1. NSSc2 (P63/mmc): DFT (LDA) cell volume 109.1 Å³, number of formula units Z 2
2. Cs2SrO2 (Ibam): DFT-r2SCAN volume of the unit cell 538.8 Å³, number of atoms in the cell 20, volume per atom 26.94 Å³
3. Ba2LaO6Ta (P21/c): DFT-HSE06 volume of the unit cell 321.8 Å³, number of formula units Z 2, volume per atom 16.09 Å³
4. Hf5Tl2N3 (R-3m): vdW-DF2 volume of the conventional unit cell (hexagonal axes) 513.6 Å³, number of formula units Z 3, volume per atom 17.12 Å³
5. BaHfN2 (P4/nmm): r²SCAN+rVV10 cell volume 141.8 Å³, number of formula units Z 2
6. Pb3SnTe4 (C2/m): DFT-PBEsol unit cell volume 525.5 Å³, number of atoms in the cell 16
7. Sb2W (Pnnm): PET-OMAD-S (machine-learned potential) unit cell volume 135.5 Å³, number of formula units Z 2
8. TiSn3S6Te2 (P3m1): rev-vdW-DF2 conventional cell volume (12 atoms) 289.8 Å³